DFT results

r2SCAN run on SrMg2Cu4 (space group I4/mcm) finished: bulk resistivity times mean free path along the axis where the product is largest = 15.1 ×10⁻¹⁶ Ω m²
r2SCAN run on Ba4Sn3O10 (space group I4/mmm) finished: electron occupation of the 2p subshell per oxygen atom = 5.2, occupied O 2p band centre relative to the VBM = -1.53 eV
HSE06 run on C12H10O12Pb3 (space group C2/c) finished: calculated band gap = 5.3 eV
PBEsol run on tetragonal CsReO4 (space group I41/amd) (remark: doubtful) finished: directional harmonic mean hole mass ⟨1/mh*⟩⁻¹ = 3.518 m_e
r2SCAN run on Tb2B2C3 (space group Cmmm) finished: principal EFG component Vzz at the B site = -0.11 ×10²¹ V/m², EFG asymmetry (B) = 0.56, unsigned quadrupole coupling constant (QCC) of B = 0.105 MHz, highest zero-field quadrupole resonance frequency of the B nuclei = 0.055 MHz
r²SCAN+U run on YFeO3 (space group P63cm) finished: avg. Bader charge (Y) = 2.24 e, avg. Bader charge (Fe) = 1.87 e, avg. Bader charge (O) = -1.37 e
r²SCAN + spin-orbit coupling run on BaLaGaO4 (space group P212121), mobile electrons finished: thermoelectric power at 900 K and a carrier density of 1e+18 cm⁻³ = -706 μV/K, thermoelectric power at 900 K and a carrier density of 1e+19 cm⁻³ = -507 μV/K, thermoelectric power at 900 K and a carrier density of 1e+20 cm⁻³ = -311 μV/K, thermoelectric power at 900 K and a carrier density of 1e+21 cm⁻³ = -124 μV/K
PET-MAD-S 1.6 (machine-learned potential) run on HfTiSi4C6 (space group Cm) finished: lowest optical-branch frequency at the BZ center (negative for an imaginary mode) = 149.7 cm^-1
HSE06 run on TmSI (space group Pmmn) (remark: 4f levels left out) finished: calculated band gap = 3.5 eV
r²SCAN+U run on K3LiCr2Cl9 (space group P-3m1) finished: magnetic moment at the Cr site = 3.12 Bohr magnetons
r2SCAN run on YZr2Cu4Ge4 (space group Immm) finished: electron occupation of the 4d subshell per yttrium atom = 2.3, DOS-weighted average of E − EF over occupied Y 4d states = -2.98 eV, electron occupation of the 4d subshell per zirconium atom = 3.1, DOS-weighted average of E − EF over occupied Zr 4d states = -2.82 eV, electron occupation of the 3d subshell per copper atom = 9.7, DOS-weighted average of E − EF over occupied Cu 3d states = -3.94 eV
r²SCAN with HSE06's shift run on amorphous Si71Al29 oxynitride with 40% N (remark: a learned potential made the glass) finished: calculated Eg (Tauc) = 5.283 eV, optical constant n at 633 nm = 1.743